Simulation summary

Q: What does DFT (r2SCAN) give for tetragonal FeRu₂V₅ (I4/mmm)?
A: The convex hull distance ΔE_hull is 65 meV atom⁻¹, the energy of cohesion is 5.33 eV atom⁻¹, the density of states at the Fermi level is 0.78 per eV per atom, the unrenormalized Sommerfeld coefficient γ0 is 14.80 mJ/(mol K²) and the crystal density is 8.20 g cm⁻³.